Calculated properties

| Compound | Space group | System | Method | Remark | Result |
|---|---|---|---|---|---|
| KLaGeS4 | P21 | electrons | HSE06+SOC | - | 300 K Seebeck coefficient when doped to 1e+18 carriers per cubic centimeter -551 uV/K; 300 K Seebeck coefficient when doped to 1e+19 carriers per cubic centimeter -353 uV/K; 300 K Seebeck coefficient when doped to 1e+20 carriers per cubic centimeter -165 uV/K; 300 K Seebeck coefficient when doped to 1e+21 carriers per cubic centimeter -46 uV/K |
| ilmenite-type ZnSnO3 (10-17) surface | No. 148 | O-terminated, with ZnO and SnO beneath, from the bulk band edges | HSE06 hybrid DFT | - | surface ionization energy 8.52 eV |
| V2CrB6 | No. 191 | - | r2SCAN meta-GGA | - | mass density 5.16 g/cm³; signed distance to the hull of all other phases (positive above) -4 meV/atom; cohesive energy Ec 6.17 eV/atom; DOS at the Fermi level 0.30 per eV per atom |
| Sr3O2(AsO4) | No. 36 | - | HSE06 hybrid DFT | - | calculated band-gap energy 2.34 eV |
| TiNiAuZn | No. 216 | - | r2SCAN meta-GGA | - | NN Ni–Zn separation 2.65 angstrom; NN Ti–Au separation 2.65 angstrom |
| ordered SnTe0.5S1.5 | No. 12 | - | r2SCAN+rVV10 | - | effective mass of holes in the b direction 0.31 m_e; m*h (6° off [10−1]) 0.83 m_e; m*h (18° off [101]) 4.3 m_e |
| LaMgGa4 | No. 191 | - | DFT-LDA | doubtful: it includes the strain energy of another functional's geometry | heat of formation -0.47 eV/atom |
| BaMg2Te3 | Cmcm | - | r2SCAN meta-GGA | - | mass density 4.87 g/cm³; signed distance to the hull of all other phases (positive above) 60 meV/atom; cohesive energy Ec 3.40 eV/atom |
| MoRu2Al6 | No. 69 | (001) plane strained biaxially by +0.5% | DFT (PBEsol) | - | calculated band-gap energy 0.00 eV |
| Rb4FeS4 | P42/nmc | - | r2SCAN+rVV10 | - | average spin moment per Fe atom including induced moments 4 μ_B |
| MgSnF4 | No. 2 | n-type carriers | HSE06+SOC | - | 600 K Seebeck coefficient when doped to 1e+18 carriers per cubic centimeter -744 uV/K; 600 K Seebeck coefficient when doped to 1e+19 carriers per cubic centimeter -546 uV/K; 600 K Seebeck coefficient when doped to 1e+20 carriers per cubic centimeter -348 uV/K; 600 K Seebeck coefficient when doped to 1e+21 carriers per cubic centimeter -160 uV/K |
| SrCuAgSb2 | I-4m2 | - | r2SCAN+rVV10 | - | strontium electric field gradient (Vzz) 0.52 ×10²¹ V/m²; ηQ(Sr) 0.00; Sr quadrupolar coupling magnitude 3.85 MHz; highest nuclear quadrupole resonance frequency of strontium 0.642 MHz; copper electric field gradient (Vzz) -0.55 ×10²¹ V/m²; ηQ(Cu) 0.00 |